| Compound | Space group | Method | Result |
|---|---|---|---|
| Sm2H4Se | R-3m | HSE06+D3 | volume of the unit cell (hexagonal axes, 21 atoms) 269.8 Å³ |
| Na2LiAu3C6 | R32 | PET-OMat-S+D3(BJ) (machine-learned potential) | volume of the unit cell (hexagonal axes) 680.5 Å³; number of formula units Z 3 |
| MgCdZnO3 | P3m1 | MACE-MPA-0 (machine-learned potential) | volume of the unit cell 82.65 Å³; number of atoms in the cell 6; volume per atom 13.78 Å³ |
| L12 ZrPt3 | - | DFT (r2SCAN) | volume of the unit cell 65.17 Å³; number of formula units Z 1 |